yttrium magnesium sulfide Y2MgS4 [Cmc21]
functional: r2SCAN meta-GGA
remark: signs depend on the cell's orientation
piezo coefficient d15: -0.8 pC/N
piezo coefficient d24: 0.4 pC/N
piezo coefficient d31: -2.2 pC/N
piezo coefficient d32: 0.9 pC/N
piezo coefficient d33: -0.6 pC/N

alpha-Si3N4
functional: r2SCAN meta-GGA
remark: signs depend on the cell's orientation
piezo coefficient d11: 0.2 pC/N
piezo coefficient d15: -0.3 pC/N
piezo coefficient d31: -0.1 pC/N
piezo coefficient d33: 0.4 pC/N

ZnFeSn2O6 [P1]
functional: r²SCAN+U and HSE06
remark: signs depend on the cell's orientation
piezo coefficient d31: 0.5 pC/N
piezo coefficient d32: -1.7 pC/N
piezo coefficient d33: -2.1 pC/N
piezo coefficient d34: -1.9 pC/N
piezo coefficient d35: -9.7 pC/N
piezo coefficient d36: -1.7 pC/N

CuAu2PS4 [P1]
functional: r2SCAN meta-GGA
remark: signs depend on the cell's orientation
piezo coefficient d31: 2.0 pC/N
piezo coefficient d32: 1.9 pC/N
piezo coefficient d33: 0.5 pC/N
piezo coefficient d34: 7.5 pC/N
piezo coefficient d35: 1.6 pC/N
piezo coefficient d36: -8.3 pC/N

Fe2OF3 [Amm2]
functional: r²SCAN+U and HSE06
remark: signs depend on the cell's orientation
piezo coefficient d15: -23.0 pC/N
piezo coefficient d24: -0.9 pC/N
piezo coefficient d31: -4.2 pC/N
piezo coefficient d32: 2.2 pC/N
piezo coefficient d33: 1.9 pC/N

BaGeTeO6 [P-6c2]
functional: r2SCAN meta-GGA
remark: signs depend on the cell's orientation
piezo coefficient d22: -0.8 pC/N

lanthanum silver tin selenide La3AgSnSe7 [P63]
functional: r²SCAN+rVV10 and r²SCAN
remark: signs depend on the cell's orientation
piezo coefficient d14: 1.9 pC/N
piezo coefficient d15: 5.6 pC/N
piezo coefficient d31: 10.2 pC/N
piezo coefficient d33: -20.4 pC/N

NaPO3NH3 [P63]
functional: r2SCAN meta-GGA
remark: signs depend on the cell's orientation
piezo coefficient d14: -0.4 pC/N
piezo coefficient d15: 10.3 pC/N
piezo coefficient d31: 0.3 pC/N
piezo coefficient d33: 8.8 pC/N

zinc indium telluride Zn5In2Te8 [I-4m2]
functional: r²SCAN+rVV10 and r²SCAN
remark: signs depend on the cell's orientation
piezo coefficient d15: 0.2 pC/N
piezo coefficient d31: -0.3 pC/N

calcium copper tin sulfide CaCu2SnS4 [I-42m]
functional: r2SCAN meta-GGA
remark: signs depend on the cell's orientation
piezo coefficient d14: -20.8 pC/N
piezo coefficient d36: -16.3 pC/N

Zn4Se3S [R3m]
functional: r2SCAN meta-GGA
remark: signs depend on the cell's orientation
piezo coefficient d15: -0.4 pC/N
piezo coefficient d22: 0.2 pC/N
piezo coefficient d31: -0.2 pC/N
piezo coefficient d33: 0.5 pC/N

Zn2SeO7Te [P21]
functional: r2SCAN meta-GGA
remark: signs depend on the cell's orientation
piezo coefficient d34: -0.6 pC/N
piezo coefficient d36: -1.7 pC/N

sodium magnesium vanadium oxide NaMg4V3O12 [I-42d]
functional: r2SCAN meta-GGA
remark: signs depend on the cell's orientation
piezo coefficient d14: -1.7 pC/N
piezo coefficient d36: -1.8 pC/N

AgCNH2S2 [I-42d]
functional: r2SCAN meta-GGA
remark: signs depend on the cell's orientation
piezo coefficient d14: -5.8 pC/N
piezo coefficient d36: -0.8 pC/N

CdCu2GeTe2S2 [C2]
functional: r2SCAN meta-GGA
remark: signs depend on the cell's orientation
piezo coefficient d34: -1.7 pC/N
piezo coefficient d36: -1.3 pC/N

Mg4Te3S [Pmn21]
functional: r²SCAN+rVV10 and r²SCAN
remark: signs depend on the cell's orientation
piezo coefficient d15: 10.1 pC/N
piezo coefficient d24: 10.6 pC/N
piezo coefficient d31: 4.2 pC/N
piezo coefficient d32: 4.5 pC/N
piezo coefficient d33: -9.1 pC/N

Na2MoO6Se [P213]
functional: r2SCAN meta-GGA
remark: signs depend on the cell's orientation
piezo coefficient d14: 10.3 pC/N

Zn2PN3 [Cmc21]
functional: r2SCAN meta-GGA
remark: signs depend on the cell's orientation
piezo coefficient d15: -3.5 pC/N
piezo coefficient d24: -1.5 pC/N
piezo coefficient d31: -1.2 pC/N
piezo coefficient d32: -1.4 pC/N
piezo coefficient d33: 3.4 pC/N

molybdenum oxide MoO3 [Pc]
functional: r2SCAN meta-GGA
remark: signs depend on the cell's orientation
piezo coefficient d11: -68.5 pC/N
piezo coefficient d12: -48.3 pC/N
piezo coefficient d13: 104 pC/N
piezo coefficient d15: 15.3 pC/N
piezo coefficient d24: -48.9 pC/N
piezo coefficient d26: -343 pC/N

MgHgZn2Se4 [I-42m]
functional: r²SCAN+rVV10 and r²SCAN
remark: signs depend on the cell's orientation
piezo coefficient d14: 8.7 pC/N
piezo coefficient d36: 4.3 pC/N

Ca2ScAlS5 [Cmc21]
functional: r2SCAN meta-GGA
remark: signs depend on the cell's orientation
piezo coefficient d15: 8.0 pC/N
piezo coefficient d24: 6.1 pC/N
piezo coefficient d31: 1.3 pC/N
piezo coefficient d32: -8.1 pC/N
piezo coefficient d33: 19.6 pC/N

bismuth titanium oxide Bi4Ti3O12 [Cc]
functional: r2SCAN meta-GGA
remark: signs depend on the cell's orientation
piezo coefficient d11: -31.0 pC/N
piezo coefficient d12: 8.9 pC/N
piezo coefficient d13: 7.5 pC/N
piezo coefficient d15: 5.3 pC/N
piezo coefficient d24: 172 pC/N
piezo coefficient d26: -45.0 pC/N

Al2SiTe [I-42d]
functional: r²SCAN+rVV10 and r²SCAN
remark: signs depend on the cell's orientation
piezo coefficient d14: 3.9 pC/N
piezo coefficient d36: 4.1 pC/N

magnesium cadmium sulfide Mg4CdS5 [I-4m2]
functional: r2SCAN meta-GGA
remark: signs depend on the cell's orientation
piezo coefficient d15: -9.9 pC/N
piezo coefficient d31: -5.2 pC/N